DFT results

Pt$_{3}$SrP (Cmcm) by DFT (r2SCAN) -> mean imaginary part of the interband dielectric function from 800 to 2500 nm 23